{"compound": "VMn5Al4", "space_group": "P4/mmm, no. 123", "method": "r²SCAN", "bare Drude plasma energy [eV]": 4.56, "minimum principal-axis bare plasma energy ħω_p,min [eV]": 3.32, "lowest plasmon frequency [eV]": 16.96, "solar absorptance of an opaque sample [%]": 45, "T_lum (film thickness 10 nm) [%]": 25, "width of the photon-energy range with hyperbolic dispersion [eV]": 0.00}
{"compound": "Nb4GaSi", "space_group": "P4/mcc", "method": "r²SCAN", "bare Drude plasma energy [eV]": 3.51, "minimum principal-axis bare plasma energy ħω_p,min [eV]": 2.96, "lowest plasmon frequency [eV]": 19.43, "solar absorptance of an opaque sample [%]": 41, "T_lum (film thickness 10 nm) [%]": 18, "width of the photon-energy range with hyperbolic dispersion [eV]": 0.00}
{"compound": "Pd7InSb2As2", "space_group": "I4/mmm, no. 139", "method": "r²SCAN", "bare Drude plasma energy [eV]": 4.53, "minimum principal-axis bare plasma energy ħω_p,min [eV]": 2.21, "lowest plasmon frequency [eV]": 14.49, "quasi-static Q_LSPR (−ε1/ε2) at 633 nm": 0.61, "solar absorptance of an opaque sample [%]": 32, "T_lum (film thickness 10 nm) [%]": 23}
{"compound": "CaPdAl11", "space_group": "C2/m, no. 12", "method": "r²SCAN", "bare Drude plasma energy [eV]": 6.28, "minimum principal-axis bare plasma energy ħω_p,min [eV]": 5.00, "lowest plasmon frequency [eV]": 15.20, "quasi-static Q_LSPR (−ε1/ε2) at 633 nm": 0.85, "solar absorptance of an opaque sample [%]": 20, "T_lum (film thickness 10 nm) [%]": 11}
{"compound": "Y2AgIn", "space_group": "P4/mmm, no. 123", "method": "r²SCAN", "bare Drude plasma energy [eV]": 3.77, "minimum principal-axis bare plasma energy ħω_p,min [eV]": 3.66, "lowest plasmon frequency [eV]": 11.86, "quasi-static Q_LSPR (−ε1/ε2) at 633 nm": 0.13, "solar absorptance of an opaque sample [%]": 46, "T_lum (film thickness 10 nm) [%]": 29}
{"compound": "MgZrPd2Ga2", "space_group": "P-3m1, no. 164", "method": "r²SCAN", "bare Drude plasma energy [eV]": 5.59, "minimum principal-axis bare plasma energy ħω_p,min [eV]": 5.31, "lowest plasmon frequency [eV]": 13.63, "quasi-static Q_LSPR (−ε1/ε2) at 633 nm": 0.07, "solar absorptance of an opaque sample [%]": 41, "T_lum (film thickness 10 nm) [%]": 31}
{"compound": "SrIrPt", "space_group": "Imma, no. 74", "method": "r²SCAN", "bare Drude plasma energy [eV]": 4.04, "minimum principal-axis bare plasma energy ħω_p,min [eV]": 3.51, "lowest plasmon frequency [eV]": 11.93, "quasi-static Q_LSPR (−ε1/ε2) at 633 nm": 0.57, "solar absorptance of an opaque sample [%]": 35, "T_lum (film thickness 10 nm) [%]": 24}
{"compound": "Zr3BP", "space_group": "Cmcm, no. 63", "method": "r²SCAN", "bare Drude plasma energy [eV]": 3.16, "minimum principal-axis bare plasma energy ħω_p,min [eV]": 2.51, "lowest plasmon frequency [eV]": 18.24, "solar absorptance of an opaque sample [%]": 50, "T_lum (film thickness 10 nm) [%]": 25, "width of the photon-energy range with hyperbolic dispersion [eV]": 0.00}
{"compound": "In4Bi", "space_group": "Cmce, no. 64", "method": "r2SCAN+rVV10", "bare Drude plasma energy [eV]": 6.22, "minimum principal-axis bare plasma energy ħω_p,min [eV]": 5.79, "lowest plasmon frequency [eV]": 11.31, "quasi-static Q_LSPR (−ε1/ε2) at 633 nm": 1.3, "solar absorptance of an opaque sample [%]": 20, "T_lum (film thickness 10 nm) [%]": 16}
{"compound": "HfZrPd4Ga2", "space_group": "P-6m2", "method": "r²SCAN", "bare Drude plasma energy [eV]": 4.61, "minimum principal-axis bare plasma energy ħω_p,min [eV]": 3.42, "lowest plasmon frequency [eV]": 14.00, "solar absorptance of an opaque sample [%]": 48, "T_lum (film thickness 10 nm) [%]": 35, "width of the photon-energy range with hyperbolic dispersion [eV]": 0.00}
{"compound": "Sr3Cu4Zn4", "space_group": "C2/m, no. 12", "method": "r²SCAN", "bare Drude plasma energy [eV]": 4.68, "minimum principal-axis bare plasma energy ħω_p,min [eV]": 4.15, "lowest plasmon frequency [eV]": 10.59, "quasi-static Q_LSPR (−ε1/ε2) at 633 nm": 1.4, "solar absorptance of an opaque sample [%]": 27, "T_lum (film thickness 10 nm) [%]": 40}
{"compound": "Zr5Al", "space_group": "P4/mmm, no. 123", "method": "r²SCAN", "bare Drude plasma energy [eV]": 4.41, "minimum principal-axis bare plasma energy ħω_p,min [eV]": 3.43, "lowest plasmon frequency [eV]": 16.31, "quasi-static Q_LSPR (−ε1/ε2) at 633 nm": 0.22, "solar absorptance of an opaque sample [%]": 37, "T_lum (film thickness 10 nm) [%]": 24}
{"compound": "BaPdAuGaSn", "space_group": "P4/nmm", "method": "r²SCAN", "bare Drude plasma energy [eV]": 4.46, "minimum principal-axis bare plasma energy ħω_p,min [eV]": 2.32, "lowest plasmon frequency [eV]": 11.50, "quasi-static Q_LSPR (−ε1/ε2) at 633 nm": 0.63, "solar absorptance of an opaque sample [%]": 36, "T_lum (film thickness 10 nm) [%]": 32}
{"compound": "SrRhGe3", "space_group": "I4mm, no. 107", "method": "r²SCAN", "bare Drude plasma energy [eV]": 4.23, "minimum principal-axis bare plasma energy ħω_p,min [eV]": 4.00, "lowest plasmon frequency [eV]": 15.35, "quasi-static Q_LSPR (−ε1/ε2) at 633 nm": 0.73, "solar absorptance of an opaque sample [%]": 38, "T_lum (film thickness 10 nm) [%]": 39}
{"compound": "ordered ZrAs0.75P0.25", "space_group": "R-3m, no. 166", "method": "r²SCAN", "bare Drude plasma energy [eV]": 4.40, "minimum principal-axis bare plasma energy ħω_p,min [eV]": 2.98, "lowest plasmon frequency [eV]": 18.53, "solar absorptance of an opaque sample [%]": 44, "T_lum (film thickness 10 nm) [%]": 36, "width of the photon-energy range with hyperbolic dispersion [eV]": 0.00}
{"compound": "AgCu2AlSe4", "space_group": "I-42m, no. 121", "method": "r²SCAN", "bare Drude plasma energy [eV]": 2.84, "minimum principal-axis bare plasma energy ħω_p,min [eV]": 2.72, "lowest plasmon frequency [eV]": 1.93, "optical transparency window width ΔE above the plasmon [eV]": 1.43, "solar absorptance of an opaque sample [%]": 54, "T_lum (film thickness 10 nm) [%]": 92}